Within HSE06 + SOC, electron transport in RbMnO4 (Pnma) (remark: The electrons are so heavy that they may hop rather than move in bands, which the calculation assumes) is found to have a (PF/τ)_max (300 K) of 11 ×10¹⁰ W/(m K² s), a (PF/τ)_max (600 K) of 14 ×10¹⁰ W/(m K² s) and a (PF/τ)_max (900 K) of 13 ×10¹⁰ W/(m K² s).

Within HSE06 + SOC, electrons in CdZnSe2 (R3m) is found to have a (PF/τ)_max (300 K) of 1.4 ×10¹⁰ W/(m K² s), a (PF/τ)_max (600 K) of 3.8 ×10¹⁰ W/(m K² s) and a (PF/τ)_max (900 K) of 6.9 ×10¹⁰ W/(m K² s).

Hole carriers in Hg4BeSe5 (I-4) was studied in HSE06 + SOC, where its (PF/τ)_max (300 K) equals 6.2 ×10¹⁰ W/(m K² s), its (PF/τ)_max (600 K) equals 22 ×10¹⁰ W/(m K² s) and its (PF/τ)_max (900 K) equals 39 ×10¹⁰ W/(m K² s).

Hole carriers in BaAlNbO5 (C2/c) was studied in r2SCAN + SOC, where its (PF/τ)_max (300 K) equals 22 ×10¹⁰ W/(m K² s), its (PF/τ)_max (600 K) equals 32 ×10¹⁰ W/(m K² s) and its (PF/τ)_max (900 K) equals 35 ×10¹⁰ W/(m K² s).

Within HSE06 + SOC, electrons in Ag2CdSnTe4 (I-42m) is found to have a (PF/τ)_max (300 K) of 3.5 ×10¹⁰ W/(m K² s), a (PF/τ)_max (600 K) of 11 ×10¹⁰ W/(m K² s) and a (PF/τ)_max (900 K) of 20 ×10¹⁰ W/(m K² s).

Electron transport in Sr2Bi (I4/mmm) was studied in r2SCAN + SOC (remark: The undoped crystal's own electrons and holes change the coefficient by 10 μV/K or more up to 10²⁰ per cm³ at 300 K, up to 10²¹ at 600 K and up to 10²¹ at 900 K, and the second set's often at heavier doping and lower temperature too. Those values, of which some even have their sign reversed, hang on the overlap, and on giving electrons and holes the same relaxation time. r2SCAN can close a real gap. HSE06 gives these bands no gap), where its (PF/τ)_max (600 K) equals 5.2 ×10¹⁰ W/(m K² s) and its (PF/τ)_max (900 K) equals 11 ×10¹⁰ W/(m K² s).

Within r2SCAN + SOC, electron transport in SrAl2Ge2 (P-3m1) (remark: The undoped crystal's own electrons and holes change the coefficient by 10 μV/K or more up to 10²⁰ per cm³ at 300 K, up to 10²⁰ at 600 K and up to 10²⁰ at 900 K, and the second set's often at heavier doping and lower temperature too. Those values hang on the overlap, and on giving electrons and holes the same relaxation time. r2SCAN can close a real gap. HSE06 gives these bands no gap) is found to have a peak thermoelectric power factor per relaxation time at 900 K for a thermopower magnitude of 100 μV/K or more of 70 ×10¹⁰ W/(m K² s).

Within HSE06 + SOC, electron transport in Ba2GaSnAs (P21/m) is found to have a (PF/τ)_max (300 K) of 14 ×10¹⁰ W/(m K² s), a (PF/τ)_max (600 K) of 30 ×10¹⁰ W/(m K² s) and a (PF/τ)_max (900 K) of 40 ×10¹⁰ W/(m K² s).

Within HSE06 + SOC, electron transport in Ba2Sr2As2O (I4/mmm) is found to have a (PF/τ)_max (300 K) of 2.7 ×10¹⁰ W/(m K² s), a (PF/τ)_max (600 K) of 7.2 ×10¹⁰ W/(m K² s) and a (PF/τ)_max (900 K) of 12 ×10¹⁰ W/(m K² s).

Within r2SCAN + SOC, hole carriers in GaSiTe3 (P-31m) (remark: The undoped crystal's own electrons and holes change the coefficient by 10 μV/K or more up to 10¹⁸ per cm³ at 300 K, up to 10¹⁹ at 600 K and up to 10²⁰ at 900 K, and the second set's often at heavier doping and lower temperature too. Those values, of which some even have their sign reversed, hang on the gap, and on giving electrons and holes the same relaxation time. r2SCAN usually makes a gap too narrow. HSE06 gives these bands a gap of 0.42 eV) is found to have a peak thermoelectric power factor per relaxation time at room temperature for a thermopower magnitude of 100 μV/K or more of 4.7 ×10¹⁰ W/(m K² s).

Within r2SCAN + SOC, electron transport in CuInTeS (I212121) (remark: The undoped crystal's own electrons and holes change the coefficient by 10 μV/K or more up to 10¹⁸ per cm³ at 600 K and up to 10¹⁹ at 900 K, and the second set's often at heavier doping and lower temperature too. Those values hang on the gap, and on giving electrons and holes the same relaxation time. r2SCAN usually makes a gap too narrow. HSE06 gives these bands a gap of 0.71 eV) is found to have a (PF/τ)_max (300 K) of 0.92 ×10¹⁰ W/(m K² s), a (PF/τ)_max (600 K) of 5.1 ×10¹⁰ W/(m K² s) and a (PF/τ)_max (900 K) of 13 ×10¹⁰ W/(m K² s).

Hole carriers in Ca2Nb2O7 (C2/m) was studied in r2SCAN + SOC, where its (PF/τ)_max (300 K) equals 22 ×10¹⁰ W/(m K² s), its (PF/τ)_max (600 K) equals 29 ×10¹⁰ W/(m K² s) and its (PF/τ)_max (900 K) equals 29 ×10¹⁰ W/(m K² s).